Calculated properties

| compound | symmetry | functional | lowest optical phonon at Γ (negative if imaginary) by a learned potential [cm⁻¹] | highest phonon at Γ without the LO shift by a learned potential [cm⁻¹] | lowest phonon among the waves that double the cell (negative if imaginary) by a learned potential [cm⁻¹] | top of the phonon spectrum by a learned potential [cm⁻¹] |
|---|---|---|---|---|---|---|
| Sn2NbTe6 | Pcc2 | PET-MAD, harmonic, on a structure that the potential relaxed and DFT didn't | -2 | 215 | -2 | 216 |